Calculated properties

When the 99Ru Mössbauer spectrum of PdRuO4 (P21/c) is calculated with r²SCAN, the isomer shift against Ru metal (Ru) is -0.15 mm/s, the quadrupole coupling (Ru) is 0.94 mm/s, the field gradient Vzz (Ru) is 12.2 ×10²¹ V/m² and the field gradient's asymmetry (Ru) is 0.78.
We ran r²SCAN on ruthenium-99 Mössbauer spectra of CrRuRh$_{6}$ (P4/mmm, No. 123) and found that its isomer shift against Ru metal (Ru) is -0.06 mm/s, its quadrupole coupling (Ru) is 0.16 mm/s, its field gradient Vzz (Ru) is 2.11 ×10²¹ V/m² and its field gradient's asymmetry (Ru) is 0.00.
When ruthenium-99 Mössbauer spectra of Sr$_{3}$Ru$_{2}$Ge$_{7}$ (Cmmm, No. 65) is calculated with r²SCAN, the isomer shift against Ru metal (Ru) is -0.32 mm/s, the quadrupole coupling (Ru) is -0.25 mm/s, the field gradient Vzz (Ru) is -3.23 ×10²¹ V/m² and the field gradient's asymmetry (Ru) is 0.11.
We ran r²SCAN on ruthenium-99 Mössbauer spectra of Nb$_{2}$Fe$_{3}$Ru (R$\bar{3}$m, No. 166) and found that its isomer shift against Ru metal (Ru) is 0.25 mm/s, its quadrupole coupling (Ru) is -0.22 mm/s, its field gradient Vzz (Ru) is -2.84 ×10²¹ V/m² and its field gradient's asymmetry (Ru) is 0.00.
When ruthenium-99 Mössbauer spectra of FeRuSi$_{2}$ (Pmma, No. 51) is calculated with r²SCAN, the isomer shift against Ru metal (Ru) is -0.39 mm/s, the quadrupole coupling (Ru) is -0.14 mm/s, the field gradient Vzz (Ru) is -1.82 ×10²¹ V/m² and the field gradient's asymmetry (Ru) is 0.31.
When the 99Ru Mössbauer spectrum of Ti4NiRu (P4/mmm) is calculated with r²SCAN, the isomer shift against Ru metal (Ru) is 0.06 mm/s, the quadrupole coupling (Ru) is 0.06 mm/s, the field gradient Vzz (Ru) is 0.79 ×10²¹ V/m² and the field gradient's asymmetry (Ru) is 0.00.
When the 99Ru Mössbauer spectrum of HfRu2Zn (P4/mmm) is calculated with r²SCAN, the isomer shift against Ru metal (Ru) is -0.32 mm/s, the quadrupole coupling (Ru) is -0.43 mm/s, the field gradient Vzz (Ru) is -5.51 ×10²¹ V/m² and the field gradient's asymmetry (Ru) is 0.67.
When the 99Ru Mössbauer spectrum of Sc2RuGe2 (C2/m) is calculated with r²SCAN, the isomer shift against Ru metal (Ru) is -0.34 mm/s, the quadrupole coupling (Ru) is 0.39 mm/s, the field gradient Vzz (Ru) is 5.04 ×10²¹ V/m² and the field gradient's asymmetry (Ru) is 0.67.